Computed values

r2SCAN+rVV10 gives orthorhombic Cd1 S4 Zn3 in Pmn2$_1$ a unit cell volume (16 atoms) of 330.2 Å³.

PET-OMAD-S+D3(BJ) (machine-learned potential) predicts that tetragonal Bi2 O1 S2 in P4/nmm has a unit cell volume of 206.9 Å³ and a number of formula units Z of 2.

r2SCAN+rVV10 gives Bi2SeS2 in Pnma a cell volume V of 522.0 Å³ and a number of atoms in the cell of 20.

DFT (LDA) gives orthorhombic Ag1 Bi1 Br2 S1 in Cmcm a volume of the conventional unit cell of 484.0 Å³ and a number of formula units Z of 4.

HISS gives orthorhombic Al1 Ge2 O6 Ta1 in Pmm2 a unit cell volume of 116.3 Å³ and a number of formula units Z of 1.

DFT-PBEsol gives tetragonal Li2 O4 P1 Tl1 in I-42m a unit-cell volume of 198.1 Å³, a number of formula units Z of 2 and a volume per atom of 12.38 Å³.

DFT (r2SCAN) predicts that orthorhombic In2 Sc1 Zr5 in Pbam has a unit cell volume (16 atoms) of 357.0 Å³.

r2SCAN+rVV10 predicts that monoclinic Bi1 F6 Hg2 Ta1 in C2/m has a unit cell volume (Z = 4) of 770.0 Å³.

DFT (r2SCAN) gives orthorhombic Ba1 In5 Pt2 in Immm a volume of the conventional unit cell (16 atoms) of 391.5 Å³ and a volume per atom of 24.47 Å³.

DFT (LDA) gives SnSb in P-6m2 a volume of the conventional unit cell of 51.27 Å³ and a number of formula units Z of 1.

PET-OMat-S+D3(BJ) (machine-learned potential) gives monoclinic Br6 H1 Os1 in C2/m a conventional cell volume of 430.1 Å³, a number of atoms in the cell of 16 and a volume per atom of 26.88 Å³.

DFT (r2SCAN) gives K3B6O10Br in R3m a conventional cell volume (hexagonal axes) of 784.8 Å³ and a number of formula units Z of 3.

DFT (r2SCAN) gives tetragonal Cu2 Ge2 U1 in I4/mmm a conventional cell volume of 171.1 Å³ and a number of formula units Z of 2.

DFT (r2SCAN) gives orthorhombic Ge2 Pb3 Sn5 in Imm2 a cell volume of 691.6 Å³ and a number of formula units Z of 2.

PBE0 predicts that rhombohedral Al7 As2 P2 Sb3 in R3m has a unit-cell volume (hexagonal axes, Z = 3) of 1040 Å³.

DFT-PBEsol predicts that trigonal Cr1 N1 Zr2 in P-3m1 has a cell volume of 121.2 Å³ and a number of formula units Z of 2.

mBEEF predicts that rhombohedral Cd1 Hg1 S2 in R3m has a conventional cell volume (hexagonal axes, 12 atoms) of 312.1 Å³ and a volume per atom of 26.01 Å³.

DFT-PBEsol predicts that cubic Ga1 Sb1 in Fm-3m has a cell volume V of 184.9 Å³ and a number of formula units Z of 4.

DFT (r2SCAN) predicts that orthorhombic As4 Ba1 Mn3 Sr1 in Amm2 has a unit cell volume of 1703 Å³ and a number of atoms in the cell of 72.

HSE06+D3 gives tetragonal Cs5 P5 Se12 in P-4 a cell volume (Z = 2) of 1378 Å³.

DFT (r2SCAN) gives Na2WTcO6 in P21/c a unit cell volume of 224.2 Å³ and a number of formula units Z of 2.

rev-vdW-DF2 predicts that monoclinic Cr2 Nb1 S4 Se2 in Cm has a cell volume (18 atoms) of 336.9 Å³ and a volume per atom of 18.72 Å³.

SevenNet-0 (machine-learned potential) gives cubic Mn1 Se1 in Fm-3m a cell volume V of 160.2 Å³ and a number of atoms in the cell of 8.

DFT (r2SCAN) predicts that monoclinic Ge1 Ta4 in P2$_1$/c has a unit cell volume (80 atoms) of 1412 Å³.

SCAN predicts that Si2C3 in I-4m2 has a unit cell volume of 187.6 Å³ and a number of atoms in the cell of 20.

PBEsol+U gives TiSiO4 in F-43m a unit cell volume of 496.7 Å³ and a number of formula units Z of 4.

PET-OMat-S (machine-learned potential) predicts that HfSiS in P4/nmm has a volume of the conventional unit cell (Z = 2) of 100.3 Å³ and a volume per atom of 16.72 Å³.

DFT (r2SCAN) gives orthorhombic Al1 Ge1 N3 Zn1 in Pna2$_1$ a unit cell volume of 265.2 Å³ and a number of formula units Z of 4.

DFT (LDA) predicts that cubic F1 N1 Pb1 Sn1 Sr6 in F-43m has a unit cell volume of 1064 Å³, a number of formula units Z of 4 and a volume per atom of 26.60 Å³.

rev-vdW-DF2 gives PtSbTe in P3m1 a unit cell volume of 74.07 Å³, a number of atoms in the cell of 3 and a volume per atom of 24.69 Å³.

SevenNet-l3i5 (machine-learned potential) predicts that matlockite-type BaFCl in P4/nmm has a conventional cell volume (6 atoms) of 146.1 Å³.

DFT-PBEsol gives orthorhombic Ba1 Pd1 Sb2 in Cmcm a unit cell volume (16 atoms) of 438.5 Å³.